Calculated properties

With r²SCAN+rVV10, we obtain for monolayer SnO on AuAl2(111) (remark: the sheet didn't stay whole) a work of adhesion W_adh for rigid separation of 0.916 J/m², an interfacial spacing of 2.59 Å and a contact work function of 4.47 eV.
With r²SCAN+rVV10, we obtain for the Ni(111)/1L MoSe2 contact a work of adhesion W_adh for rigid separation of 1.21 J/m², an interfacial spacing of 2.29 Å, a contact work function of 5.03 eV and a vacuum level with the sheet relative to that without it of -0.467 eV.
With r²SCAN+rVV10, we obtain for monolayer SnS on TiC(100) a work of adhesion W_adh for rigid separation of 0.607 J/m², an interfacial spacing of 2.95 Å, a contact work function of 4.64 eV and a vacuum level with the sheet relative to that without it of -0.126 eV.
Calculations on the Ti(10-11)/1L ZrS3 contact with r²SCAN+rVV10 (remark: the sheet didn't stay whole) yield a work of adhesion W_adh for rigid separation of 6.761 J/m², an interfacial spacing of 1.453 Å, a contact work function of 4.067 eV and a vacuum level with the sheet relative to that without it of 0.640 eV.
Calculations on the CoSi2(111)/1L MoSSe (Se side down) contact with r²SCAN+rVV10 yield a work of adhesion W_adh for rigid separation of 0.394 J/m², an interfacial spacing of 3.118 Å, a contact work function of 5.280 eV and a vacuum level with the sheet relative to that without it of 0.471 eV.
With r²SCAN+rVV10, we obtain for monolayer α-In2Se3 (tetrahedral In down) on Ti(0001) (remark: the sheet didn't stay whole) a work of adhesion W_adh for rigid separation of 6.19 J/m², an interfacial spacing of 1.88 Å, a contact work function of 4.58 eV and a vacuum level with the sheet relative to that without it of 0.730 eV.
Calculations on the In(101)/1L SnS contact with r²SCAN+rVV10 yield a work of adhesion W_adh for rigid separation of 0.500 J/m², an interfacial spacing of 3.147 Å, a contact work function of 3.934 eV and a vacuum level with the sheet relative to that without it of -0.086 eV.
With r²SCAN+rVV10, we obtain for the Ni(100)/1L WSSe (Se side down) contact a work of adhesion W_adh for rigid separation of 1.229 J/m², an interfacial spacing of 2.224 Å, a contact work function of 5.055 eV and a vacuum level with the sheet relative to that without it of -0.104 eV.
With r²SCAN+rVV10, we obtain for the Cu(111)/1L PdSe2 contact (remark: the sheet didn't stay whole) a work of adhesion W_adh for rigid separation of 1.89 J/m², an interfacial spacing of 2.11 Å, a contact work function of 4.95 eV and a vacuum level with the sheet relative to that without it of 0.0763 eV.
With r²SCAN+rVV10, we obtain for the PtTe/1L PtSe2 contact a work of adhesion W_adh for rigid separation of 0.346 J/m², an interfacial spacing of 3.28 Å, a contact work function of 4.78 eV and a vacuum level with the sheet relative to that without it of 0.226 eV.
With r²SCAN+rVV10, we obtain for monolayer GaS on HfSiS a work of adhesion W_adh for rigid separation of 0.250 J/m², an interfacial spacing of 3.339 Å, a contact work function of 4.742 eV and a vacuum level with the sheet relative to that without it of -0.006 eV.
Calculations on the Au(111)/1L InSe contact with r²SCAN+rVV10 yield a work of adhesion W_adh for rigid separation of 0.536 J/m², an interfacial spacing of 2.80 Å, a contact work function of 5.20 eV and a vacuum level with the sheet relative to that without it of -0.658 eV.